| Compound | Symmetry | Theory | Remark | Result |
|---|---|---|---|---|
| Ca<sub>3</sub>Cd<sub>2</sub>Sb<sub>4</sub> | No. 12 | GAM | - | cell volume V 529.5 Å³; number of formula units Z 2; volume per atom 29.42 Å³ |
| Zr4WSi5 | R-3m | r2SCAN | - | unit cell volume (hexagonal axes, 30 atoms) 563.8 Å³ |
| ClLu<sub>4</sub>O<sub>4</sub>P | No. 12 | PBE | doubtful | volume of the unit cell 337.1 Å³; number of atoms in the cell 20; volume per atom 16.85 Å³ |
| theta-Fe4Al13 | C2/m | r2SCAN | - | unit-cell volume (102 atoms) 1437 Å³ |
| Ga<sub>2</sub>STe | No. 166 | PBEsol | - | unit cell volume (hexagonal axes) 250.1 Å³; number of atoms in the cell 12 |
| In5AlP4Bi2 | P3m1 | r²SCAN+D4 | - | cell volume V (12 atoms) 339.3 Å³; volume per atom 28.28 Å³ |
| Ti4Ru2Fe4Ir2Zn3Ga | Fmm2 | PBEsol | - | volume of the unit cell (Z = 4) 832.3 Å³; volume per atom 13.01 Å³ |
| monteponite (CdO) | - | optB88-vdW | - | unit cell volume 107.8 Å³; number of formula units Z 4; volume per atom 13.47 Å³ |
| O<sub>2</sub>Si | No. 141 | vdW-DF | - | volume of the unit cell (Z = 4) 108.6 Å³ |
| Li7Mg4N5 | R-3m | r2SCAN | - | unit cell volume (hexagonal axes, Z = 3) 497.3 Å³ |
| wurtsalt N<sub>2</sub>ZnZr | No. 156 | PBEsol | - | cell volume 48.25 Å³; number of atoms in the cell 4; volume per atom 12.06 Å³ |
| Pd2CoCuIn8 | I4/mmm | PET-OMat-S (machine-learned potential) | - | unit cell volume (24 atoms) 518.3 Å³ |
| CaLa<sub>2</sub>Mg<sub>3</sub>Ni<sub>4</sub> | No. 21 | N12 | - | volume of the unit cell (Z = 2) 404.7 Å³ |
| Ge<sub>2</sub>Si | No. 156 | PET-OMat-S (machine-learned potential) | - | unit-cell volume (6 atoms) 135.3 Å³; volume per atom 22.56 Å³ |
| Co<sub>2</sub>Pd<sub>4</sub>Si<sub>3</sub> | No. 38 | r²SCAN+rVV10 | doubtful | cell volume V (18 atoms) 234.4 Å³; volume per atom 13.02 Å³ |
| NNiZr<sub>3</sub> | No. 63 | r2SCAN | - | volume of the unit cell 323.0 Å³; number of formula units Z 4 |
| MoSb<sub>2</sub> | No. 12 | r2SCAN | - | unit cell volume (Z = 4) 257.6 Å³ |
| SbScTi | No. 129 | r2SCAN | - | unit cell volume 125.9 Å³; number of atoms in the cell 6 |
| Ru2AuAl3 | P4/mmm | PET-OMat-S (machine-learned potential) | - | volume of the conventional unit cell (6 atoms) 86.15 Å³; volume per atom 14.36 Å³ |
| PtTe | No. 166 | r²SCAN+rVV10 | - | cell volume (hexagonal axes, Z = 6) 285.5 Å³; volume per atom 23.79 Å³ |
| Pt3Ga4 | C2/m | r2SCAN | - | unit cell volume (14 atoms) 251.9 Å³ |
| Be<sub>4</sub>KO<sub>7</sub>Sb | No. 216 | r2SCAN | - | cell volume V (52 atoms) 464.9 Å³ |
| CInY<sub>2</sub> | No. 194 | r2SCAN | - | unit cell volume (8 atoms) 183.9 Å³; volume per atom 22.98 Å³ |
| BaCa<sub>2</sub>S<sub>3</sub> | No. 71 | r2SCAN | - | cell volume V (Z = 2) 318.8 Å³ |